Computed values

Fe1 Ga6 La2 in Fm-3m was studied in r2SCAN + spin-orbit coupling, where its Fe orbital moment for magnetization along the a axis equals 0.076 Bohr magnetons.